Calculated properties

1. normal spinel magnesium aluminate: r2SCAN+D3(BJ)-ATM conventional cell volume 525.0 Å³, number of atoms in the cell 56, volume per atom 9.375 Å³